Simulation summary

| compound | space group | functional | remark | result |
|---|---|---|---|---|
| ScZn2CrO5 | P63/mmc, #194 | PBE+U | - | cell volume 215.6 Å³; number of atoms in the cell 18 |
| TiNb2Mo | Immm, #71 | r2SCAN | - | cell volume (8 atoms) 136.4 Å³ |
| LuAuO2 | R-3m | r2SCAN | - | cell volume (hexagonal axes, 12 atoms) 187.4 Å³; volume per atom 15.62 Å³ |
| SrMg2Sb2 | P-3m1, #164 | PET-OMAD-S (machine-learned potential) | - | cell volume (5 atoms) 147.6 Å³ |
| HfPtAl2 | Pmc21, #26 | PBEsol | - | cell volume 132.4 Å³; number of formula units Z 2 |
| ScGa3O6 | R3 | PBEsol | - | cell volume (hexagonal axes, 30 atoms) 305.2 Å³; volume per atom 10.17 Å³ |
| Cu3Ag3Sn2 | P4mm | r2SCAN | - | cell volume 134.3 Å³; number of formula units Z 1; volume per atom 16.78 Å³ |
| AgAu5Ga2 | Immm, #71 | r2SCAN | - | cell volume 278.9 Å³; number of formula units Z 2 |
| CdI2-type VCl2 | - | revTPSS | it relaxed far from the starting structure | cell volume 82.23 Å³; number of formula units Z 1; volume per atom 27.41 Å³ |
| Nb6Pt3Cu2Ni | C2/m | PET-OMat-S (machine-learned potential) | - | cell volume (24 atoms) 377.9 Å³ |
| Cs2NaBiCl6 | I4/m, #87 | r²SCAN+rVV10 | - | cell volume 623.8 Å³; number of atoms in the cell 20; volume per atom 31.19 Å³ |
| La4Pt3Ge4 | Cm, #8 | r2SCAN | - | cell volume 543.4 Å³; number of formula units Z 2 |
| Fe5AlSi4 | C2/m | r2SCAN | - | cell volume (20 atoms) 206.4 Å³; volume per atom 10.32 Å³ |
| Al2Se2Te | I41md | r2SCAN | - | cell volume (20 atoms) 579.0 Å³ |
| EuTa2NbO6 | Immm, #71 | r2SCAN | - | cell volume (40 atoms) 498.0 Å³ |
| BaCaSi4 | P-3m1 | PBEsol | - | cell volume 134.4 Å³; number of formula units Z 1 |
| KTaO3 | Cmmm, #65 | PBEsol | - | cell volume (20 atoms) 266.1 Å³ |
| Y2Cu3Ga5 | P4mm, #99 | PBEsol | - | cell volume 168.9 Å³; number of formula units Z 1 |
| beta-ZrNI | - | optB86b-vdW | - | cell volume (hexagonal axes) 377.6 Å³; number of formula units Z 6 |
| Ga4Al2AsSb5 | C2, #5 | r2SCAN | - | cell volume (24 atoms) 670.6 Å³; volume per atom 27.94 Å³ |
| NaV2O4 | C2/c | HSEsol | - | cell volume (Z = 4) 321.4 Å³ |
| SmAc3Be4O10 | P1, #1 | r2SCAN | - | cell volume (18 atoms) 214.0 Å³ |
| Sr2ZnCd3Sn2Si2 | C2 | PBEsol | - | cell volume 475.6 Å³; number of formula units Z 2 |
| Ga2AlInAsSb3 | Cm, #8 | MACE-MPA-0 (machine-learned potential) | - | cell volume 474.3 Å³; number of formula units Z 2 |